DFT results

crystal & symmetry & method & result \\
\hline
Ti3RuNiCu & P4mm & PBEsol & unit-cell volume (Z = 1) 82.48 Å³ \\
t-Te & - & PBE+D3(BJ) & unit cell volume 96.11 Å³; number of atoms in the cell 3 \\
Rb2CaMg(BO3)2 & P-3m1 & HSE06 & unit cell volume 153.1 Å³; number of formula units Z 1 \\
CdHgZnS3 & Cm & PET-OMat-S (machine-learned potential) & conventional cell volume (12 atoms) 290.9 Å³; volume per atom 24.24 Å³ \\
Cd2Ni3F15 & R3 & r²SCAN+U & volume of the unit cell (hexagonal axes, Z = 3) 729.6 Å³; volume per atom 12.16 Å³ \\
La3CNCl2 & R3m & r²SCAN+rVV10 & volume of the conventional unit cell (hexagonal axes) 497.7 Å³; number of formula units Z 3; volume per atom 23.70 Å³ \\
SnGeTe2 & Pmn21 & LDA & volume of the conventional unit cell 226.4 Å³; number of formula units Z 2 \\
TlIn3 & P4/mmm & r2SCAN & cell volume V 109.5 Å³; number of atoms in the cell 4; volume per atom 27.38 Å³ \\